Calculated properties

Co7Al12 (010) surface (space group No. 2), top layer a half layer of CoAl2, then CoAl by r2SCAN → mean tensile surface stress (τ11 + τ22)/2 1.2 N/m
EuAu3(CN)6·3H2O (10-10) surface (space group No. 193), top layer a half layer of Au, then 2 H by r2SCAN+rVV10 → mean tensile surface stress (τ11 + τ22)/2 0.0 N/m
CsCl-type SrS (111) surface, top layer a half layer of Sr, then S by r2SCAN → mean tensile surface stress (τ11 + τ22)/2 0.6 N/m
Sr3Al2Ge2 (011) surface (space group No. 71), top layer a half layer of Sr, then Sr and Ge by r2SCAN → mean tensile surface stress (τ11 + τ22)/2 0.4 N/m
LaSe2 (100) surface (space group No. 14), top layer Se, then La by r2SCAN+rVV10 → mean tensile surface stress (τ11 + τ22)/2 2.1 N/m
Ti3ZnC (110) surface (space group No. 221), top layer a half layer of Ti, then TiZnC by r2SCAN → mean tensile surface stress (τ11 + τ22)/2 1.6 N/m
La2Pd2In (201) surface (space group No. 127), top layer Pd, then La by r2SCAN → mean tensile surface stress (τ11 + τ22)/2 0.9 N/m
Ti3Ru4Zn (01-12) surface (space group No. 166), top layer a half layer of Ti, then 2 Ru by r2SCAN → mean tensile surface stress (τ11 + τ22)/2 1.7 N/m
Ni7PdSi8 (space group P-1), (-111) surface, ending in Ni2Si2 over Ni2Si2 and 2 Si by r2SCAN → mean tensile surface stress (τ11 + τ22)/2 1.7 N/m
In4GeSb2Te (space group I-42m), (001) surface, ending in half a plane of Sb over 2 In by r2SCAN+rVV10 → mean tensile surface stress (τ11 + τ22)/2 0.9 N/m
YHfRh2 (100) surface (space group No. 123), top layer a half layer of Rh, then YHf by r2SCAN → mean tensile surface stress (τ11 + τ22)/2 0.6 N/m
Pd4Se (001) surface (space group No. 114), top layer a half layer of Se, then 2 Pd by r2SCAN → mean tensile surface stress (τ11 + τ22)/2 1.5 N/m
Sc3PtSi3 (001) surface (space group No. 62), top layer Si, then Sc by r2SCAN → mean tensile surface stress (τ11 + τ22)/2 0.0 N/m
YGe (space group Pnma), (100) surface, ending in Y over Ge by r2SCAN → mean tensile surface stress (τ11 + τ22)/2 0.8 N/m
ScMgPd2Ga2 (10-10) surface (space group No. 164), top layer PdGa, then ScMg by r2SCAN → mean tensile surface stress (τ11 + τ22)/2 0.6 N/m
Zr10Ga6N (10-11) surface (space group No. 162), top layer Zr, then ZrGa by r2SCAN → mean tensile surface stress (τ11 + τ22)/2 1.1 N/m
Ba3AlO (110) surface (space group No. 221), top layer a half layer of Ba, then BaAlO by r2SCAN+rVV10 → mean tensile surface stress (τ11 + τ22)/2 0.8 N/m
Ba3P3N7 (space group P2/c), (100) surface, ending in half a plane of Ba over N by r2SCAN → mean tensile surface stress (τ11 + τ22)/2 1.4 N/m
ScFeC2 (100) surface (space group No. 129), top layer ScFeC2, then ScFeC2 by r2SCAN → mean tensile surface stress (τ11 + τ22)/2 1.7 N/m
Cu3Si (111) surface (space group No. 221), top layer Cu3Si, then Cu3Si by r2SCAN → mean tensile surface stress (τ11 + τ22)/2 3.7 N/m
CuHg2GaTe4 (110) surface (space group No. 121), top layer a half layer of Hg2Te2, then CuGaTe2 by r2SCAN+rVV10 → mean tensile surface stress (τ11 + τ22)/2 0.2 N/m
CaPb2UO6 (010) surface (space group No. 14), top layer O, then O by r2SCAN → mean tensile surface stress (τ11 + τ22)/2 0.0 N/m
BaLaO (100) surface (space group No. 129), top layer BaLaO, then BaLaO by r2SCAN+rVV10 → mean tensile surface stress (τ11 + τ22)/2 0.0 N/m
triclinic BiNbO4 (010) surface, top layer 2 O, then Bi by r2SCAN → mean tensile surface stress (τ11 + τ22)/2 1.7 N/m
Li3NdBi2 (space group P-3m1), (01-11) surface, ending in half a plane of Li over Li and Bi by r2SCAN → mean tensile surface stress (τ11 + τ22)/2 0.4 N/m
Ba2CoWO6 (100) surface (space group No. 225), top layer a half layer of Ba, then O by r2SCAN+U → mean tensile surface stress (τ11 + τ22)/2 2.4 N/m
FeSn2 (space group I4/mcm), (100) surface, ending in Sn over Fe by r2SCAN → mean tensile surface stress (τ11 + τ22)/2 1.0 N/m
Pt5Ga3 (010) surface (space group No. 65), top layer a half layer of Pt, then Ga by r2SCAN → mean tensile surface stress (τ11 + τ22)/2 2.9 N/m
HfCoGa (10-10) surface (space group No. 189), top layer a half layer of HfCoGa, then Ga by r2SCAN → mean tensile surface stress (τ11 + τ22)/2 1.1 N/m
Sb2Se3 (100) surface (space group No. 11), top layer Se, then SbSe by r2SCAN+rVV10 → mean tensile surface stress (τ11 + τ22)/2 0.3 N/m
K2SrIn7 (010) surface (space group No. 63), top layer K2Sr, then 2 In by r2SCAN → mean tensile surface stress (τ11 + τ22)/2 0.4 N/m
1:2 ordered perovskite Ba3CaNb2O9 (0001) surface, top layer a half layer of Ca, then Ba by r2SCAN → mean tensile surface stress (τ11 + τ22)/2 0.2 N/m